Simulation summary

1. Au$_{2}$N$_{2}$C$_{2}$SO [Pm]: rVV10 volume of the conventional unit cell (Z = 1) 144.9 Å³, volume per atom 18.11 Å³
2. Bi$_{2}$Nb$_{3}$Se$_{6}$ [P6$_{3}$/mcm]: r2SCAN+rVV10 volume of the conventional unit cell 555.9 Å³, number of formula units Z 2
3. Rb$_{2}$KAsF$_{6}$ [Fm$\bar{3}$m]: r2SCAN volume of the conventional unit cell 747.3 Å³, number of formula units Z 4, volume per atom 18.68 Å³
4. ZrHfSi$_{4}$ [P2/c]: SevenNet-0 (machine-learned potential) volume of the conventional unit cell 196.2 Å³, number of formula units Z 2
5. ZnSeO$_{4}$ (zinc selenate) [Pnma]: r2SCAN+rVV10 volume of the conventional unit cell 293.0 Å³, number of formula units Z 4
6. Zn$_{3}$HgSe$_{2}$STe [Pm]: r2SCAN volume of the conventional unit cell 199.0 Å³, number of formula units Z 1
7. SrMg$_{3}$SiN$_{4}$ [I4$_{1}$/a]: r2SCAN+D4 volume of the conventional unit cell (Z = 16) 1781 Å³
8. Zn$_{5}$SSe$_{2}$Te$_{2}$ [R3m]: LDA volume of the conventional unit cell (hexagonal axes) 564.0 Å³, number of atoms in the cell 30, volume per atom 18.80 Å³
9. BaZn$_{3}$Ga [I4mm]: PBEsol volume of the conventional unit cell (10 atoms) 211.4 Å³, volume per atom 21.14 Å³
10. PdSnS$_{4}$ [C2/m]: LDA volume of the conventional unit cell 231.7 Å³, number of formula units Z 2
11. WSe$_{2}$ (tungsten(IV) selenide) [P$\bar{6}$2c]: optB86b-vdW volume of the conventional unit cell 1679 Å³, number of formula units Z 26
12. RbFeO3 [P63/mmc]: r2SCAN+U volume of the conventional unit cell (Z = 2) 152.3 Å³
13. InGa6Sb7 [I-4m2]: BEEF-vdW volume of the conventional unit cell 884.4 Å³, number of formula units Z 2
14. B2 RuAl [Pm-3m]: PET-MAD-S 1.6 (machine-learned potential) volume of the conventional unit cell 26.48 Å³, number of atoms in the cell 2, volume per atom 13.24 Å³
15. EuAg$_{2}$Cu$_{9}$ [P6$_{3}$/mmc]: PBE+U volume of the conventional unit cell 358.3 Å³, number of atoms in the cell 24, volume per atom 14.93 Å³
16. c-boron monoarsenide: PBE+D3(BJ) volume of the conventional unit cell (8 atoms) 108.9 Å³